Computed values

compound & space group & theory & result \\
\hline
Mn$_5$Fe$_5$Si$_6$ & Amm2 & r²SCAN & shear elastic modulus 80 GPa \\
K2V3O8 & P4bm & r2SCAN+U with the gap of HSE06, with independent particles & 248 nm k value of the film 0.13; n$_{film}$(248 nm) 2.36 \\